Th3As4 in I-43d, (310) surface by r2SCAN+rVV10 (remark: may be polar) -> surface energy σ 1.43 J m-2
ThBi2 in P4/nmm, (100) surface, ending in ThBi2 over ThBi2 by r2SCAN+rVV10 -> surface energy σ 1.13 J m-2
Nb₂MoSe(001) surface in P4mm, #99 by r²SCAN -> surface energy σ 0.08 J m-2
TlF(201) surface in Pbcm, #57, top layer Tl, then F by r2SCAN+rVV10 -> surface energy σ 0.37 J m-2